## K8Sb2Te (space group Immm, no. 71)
r2SCAN+rVV10 results
effective mass of electrons: 0.21 m₀

## NiMn(PO4)2 (space group R3, no. 146)
r2SCAN+U results
effective mass of electrons: 3.50 m₀

## NaCa2MnBr8 (space group P2/m)
r2SCAN+U+rVV10 results
effective mass of electrons: 27.00 m₀

## calcium rhenium fluoride (CaReF6) (space group R-3m, no. 166)
DFT-PBEsol results
remark: doubtful: two programs disagree under PBEsol
effective mass of electrons: 4.75 m₀

## sodium strontium ruthenium oxide (NaSr3RuO6) (space group R-3c, no. 167)
DFT-r2SCAN results
effective mass of electrons: 9.30 m₀

## BaPtS3 (space group P63/mmc)
DFT-r2SCAN results
effective mass of electrons: 0.46 m₀

## GaB4As3PSb (space group P1), +1% biaxial strain in the (100) plane
DFT-PBEsol results
remark: doubtful
effective mass of electrons: 0.30 m₀

## Ta3W(PO4)6 (space group R3)
r2SCAN+U results
effective mass of electrons: 6.10 m₀

## C14H4I6N4 (space group P-1, no. 2)
DFT (LDA) results
remark: doubtful
effective mass of electrons: 5.29 m₀

## C7H19Cl2N3OPtS (space group Cc, no. 9)
r2SCAN+rVV10 results
effective mass of electrons: 4.20 m₀

## HgTlN3O6 (space group R3, no. 146)
DFT-r2SCAN results
effective mass of electrons: 0.54 m₀

## Cd5HgSe2Te4 (space group C2)
r2SCAN+D3(BJ)-ATM results
effective mass of electrons: 0.07 m₀

## C10H12CdN2O8S2 (space group P2_1/c, no. 14)
r2SCAN+rVV10 results
effective mass of electrons: 13.00 m₀

## Ag3RuBr2F6 (space group C2/m)
DFT-r2SCAN results
effective mass of electrons: 15.00 m₀

## AlB3P3As (space group Cm, no. 8)
DFT-PBEsol results
effective mass of electrons: 0.36 m₀

## ordered Ba1.5Ca0.5HfO4 (space group P-3m1, no. 164)
DFT-HSE06 results
effective mass of electrons: 0.42 m₀

## C13H14N2O2 (space group P-1, no. 2)
r2SCAN+rVV10 results
effective mass of electrons: 15.00 m₀

## lithium iron fluoride (LiFeF3) (space group P2_1/m, no. 11)
r2SCAN+U results
effective mass of electrons: 0.95 m₀

## C4H8N2O2Se (space group P-1), +0.5% biaxial strain in the (010) plane
r2SCAN+D3(BJ) results
remark: doubtful
effective mass of electrons: 3.78 m₀

## Tl3PrDy2Te6 (space group C2/m)
r2SCAN+rVV10 results
effective mass of electrons: 0.60 m₀

## PH4Br (space group P4/nmm, no. 129), 2D sheet, 1 layer thick
TASK results
effective mass of electrons: 1.06 m₀

## rubidium lutetium fluoride (RbLuF4) (space group Cmcm, no. 63)
DFT-r2SCAN results
effective mass of electrons: 0.57 m₀

## ordered Cs0.5Rb0.5InO (space group Cm, no. 8)
DFT (LDA) results
effective mass of electrons: 0.42 m₀

## potassium tin fluoride (K2SnF6) (space group Fm-3m, no. 225), with the lattice vectors of Tl2SnF6
DFT-PBEsol results
effective mass of electrons: 0.70 m₀

## ordered Rb0.5Na0.5TlCl2 (space group P2/m, no. 10)
r2SCAN+rVV10 results
effective mass of electrons: 0.80 m₀

## Rb3Na3Cd6AsP5 (space group P31m, no. 157)
DFT-HSE06 results
effective mass of electrons: 0.09 m₀

## C3H8MgN2O6 (space group P212121)
r2SCAN+rVV10 results
effective mass of electrons: 5.90 m₀

## C16H17N3O3 (space group P-1, no. 2)
r2SCAN+rVV10 results
effective mass of electrons: 10.00 m₀

## sodium indium titanium iodide (NaIn2TiI6) (space group P1, no. 1)
r2SCAN+U+rVV10 results
effective mass of electrons: 4.70 m₀

## Ca3Al2O6 (space group I4/mmm)
vdW-DF3-opt1 results
effective mass of electrons: 0.56 m₀

## Sc2Zr2O7 (space group C2/m)
DFT-r2SCAN results
effective mass of electrons: 1.10 m₀

## Th2O(AsO3)(AsO4) (space group Cm, no. 8)
DFT-r2SCAN results
effective mass of electrons: 3.10 m₀